Formula & Space group & Case & Method & Remark & Result \\
\hline
tetragonal CsRbCaH₄ & I4mm, tetragonal & - & PBEsol+D3(BJ) & - & lowest optical phonon at the zone centre (negative if imaginary) 57.56 cm⁻¹; mean electronic relative permittivity 3.366; long-wavelength refractive index (mean over directions) 1.835; birefringence (extraordinary less ordinary index) -0.013 \\
tetragonal ZnInGaSe₄ & I4̄, tetragonal & - & PET-OMAD-S (machine-learned potential) & - & lowest optical phonon at the zone centre (negative if imaginary) 66.74 cm⁻¹ \\
tetragonal CaLaS₂ & P4/mmm, tetragonal & - & DFT (PBEsol) & - & lowest optical phonon at the zone centre (negative if imaginary) 110.1 cm⁻¹ \\
Li2AgIrCl6 & P-3m1 & - & r2SCAN meta-GGA & - & lowest optical phonon at the zone centre (negative if imaginary) -60.94 cm⁻¹ \\
LiTlHfF6 & P312 & - & DFT (PBEsol) & - & lowest optical phonon at the zone centre (negative if imaginary) 45.17 cm⁻¹ \\
trigonal RbNaPdC₂ & P3m1, trigonal & - & PET-OMAD-S (machine-learned potential) & - & lowest optical phonon at the zone centre (negative if imaginary) 35.65 cm⁻¹ \\
Nb2Ru2CN2 & Imm2 & - & DFT (PBEsol) & - & lowest optical phonon at the zone centre (negative if imaginary) -145.1 cm⁻¹ \\
triclinic MgCdSeS & P1, triclinic & - & DFT (PBEsol) & - & lowest optical phonon at the zone centre (negative if imaginary) 38.73 cm⁻¹ \\
cubic Mn₂CoSn & F4̄3m, cubic & -1% (111) biaxial strain & DFT (PBEsol) & doubtful & lowest optical phonon at the zone centre (negative if imaginary) 191.1 cm⁻¹ \\
Ca2BiSb2 & Immm & -1.2% biaxial strain in the (100) plane & rev-vdW-DF2 & - & lowest optical phonon at the zone centre (negative if imaginary) 40.01 cm⁻¹ \\
tetragonal Nb₂Al & I4/mmm, tetragonal & - & HSE06 hybrid DFT & - & lowest optical phonon at the zone centre (negative if imaginary) 154.3 cm⁻¹ \\
tetragonal MgCdRh₈Zn₄Si₂ & I4/mmm, tetragonal & - & DFT (PBEsol) & - & lowest optical phonon at the zone centre (negative if imaginary) 58.74 cm⁻¹ \\
rhombohedral CaZrF₆ & R3̄, rhombohedral & in the unit cell of CaTiF₆ & r2SCAN meta-GGA & - & lowest optical phonon at the zone centre (negative if imaginary) 66.43 cm⁻¹; mean electronic relative permittivity 1.995; long-wavelength refractive index (mean over directions) 1.412; birefringence (extraordinary less ordinary index) -0.005 \\
rhombohedral ScIn₂Ga₂N₅ & R3m, rhombohedral & - & HSE06 hybrid DFT & - & lowest optical phonon at the zone centre (negative if imaginary) 56.62 cm⁻¹ \\
trigonal In₃Ag₂Co₂Sb₃ & P3m1, trigonal & - & DFT (PBEsol) & - & lowest optical phonon at the zone centre (negative if imaginary) 43.07 cm⁻¹ \\
tetragonal YGaO₂S & P4mm, tetragonal & - & HSE06 hybrid DFT & - & lowest optical phonon at the zone centre (negative if imaginary) 163.1 cm⁻¹ \\
Hf4ZnSnO2 & P-6m2 & - & SevenNet-l3i5 (machine-learned potential) & - & lowest optical phonon at the zone centre (negative if imaginary) 33.86 cm⁻¹ \\
tetragonal PbO & I4/m, tetragonal & strained +2.4% in shear between [100] and [001] & rVV10 & - & lowest optical phonon at the zone centre (negative if imaginary) 26.60 cm⁻¹ \\
orthorhombic PdAg₅ & Cmmm, orthorhombic & +2.4% equibiaxial strain in (100), other strain components zero & PET-MAD-S 1.6 (machine-learned potential) & - & lowest optical phonon at the zone centre (negative if imaginary) 79.01 cm⁻¹ \\
CsSrInBr6 & P312 & - & PET-MAD-S 1.6 (machine-learned potential) & - & lowest optical phonon at the zone centre (negative if imaginary) 14.75 cm⁻¹ \\
tetragonal ZrIn₂Ga & I4/mmm, tetragonal & - & DFT-LDA & - & lowest optical phonon at the zone centre (negative if imaginary) 87.30 cm⁻¹ \\
orthorhombic LaNi₄Zn & Cmmm, orthorhombic & - & DFT (PBEsol) & - & lowest optical phonon at the zone centre (negative if imaginary) 90.47 cm⁻¹ \\
tetragonal VW₂ & I4/mmm, tetragonal & strained +3% in shear between [001] and [110] & r2SCAN meta-GGA & - & lowest optical phonon at the zone centre (negative if imaginary) 163.6 cm⁻¹ \\
Ca2AuBi & Fm-3m & -2.25% biaxial strain in the (001) plane, other dimensions held & HSE06 hybrid DFT & - & lowest optical phonon at the zone centre (negative if imaginary) 40.84 cm⁻¹ \\
rhombohedral In₅AlP₆ & R3, rhombohedral & - & r2SCAN meta-GGA & - & lowest optical phonon at the zone centre (negative if imaginary) 57.81 cm⁻¹ \\
orthorhombic Au₂Ni₃AgIn₂ & C222, orthorhombic & - & r2SCAN meta-GGA & - & lowest optical phonon at the zone centre (negative if imaginary) 41.37 cm⁻¹ \\
Ca4N2ClI & R-3m & - & DFT (PBEsol) & - & lowest optical phonon at the zone centre (negative if imaginary) 64.08 cm⁻¹; mean electronic relative permittivity 5.307; mean lattice thermal conductivity at 300 K 4.037 W/(m K); lattice thermal conductivity across the c axis at 300 K 5.316 W/(m K); lattice thermal conductivity along the c axis at 300 K 1.477 W/(m K); mean lattice thermal conductivity at 300 K with a single isotope of each element 4.086 W/(m K) \\
cubic W₆RhNi & Pm3̄, cubic & - & DFT (PBEsol) & - & lowest optical phonon at the zone centre (negative if imaginary) 68.01 cm⁻¹ \\
Sr2Fe3O5 & Cmmm & on the lattice of Sr2Cu3O5 & DFT (PBEsol) & - & lowest optical phonon at the zone centre (negative if imaginary) 79.63 cm⁻¹ \\
InAl3Sb4 & Cm & - & AM05 & - & lowest optical phonon at the zone centre (negative if imaginary) 41.89 cm⁻¹ \\
ScTiSnN & P63mc & - & MACE-MPA-0 (machine-learned potential) & - & lowest optical phonon at the zone centre (negative if imaginary) 61.87 cm⁻¹ \\
cubic Cs₂TlIrCl₆ & Fm3̄m, cubic & - & DFT (PBEsol) & - & lowest optical phonon at the zone centre (negative if imaginary) 25.04 cm⁻¹; mean electronic relative permittivity 4.497; long-wavelength refractive index (mean over directions) 2.121; birefringence (extraordinary less ordinary index) 0.000 \\